RaLaCuO5B (No. 100) was studied in r2SCAN meta-GGA, where its energy above hull equals 0.0 meV/atom, its cohesive energy equals 5.98 eV/atom, its density equals 7.15 g/cm³ and its formation energy with spin-orbit coupling equals -2.684 eV/atom.
SnZnCu2O4 (No. 2) (P-1 configuration) was studied in BLYP, where its calculated band gap equals 0.6 eV.
BaN2 (No. 15) was studied in HSE06 hybrid DFT, where its sizes of the largest moments within atomic spheres (N) equals 0.24 μB.
Cu6Ni (No. 148) was studied in WC, where its volume equals 11 Å³/atom.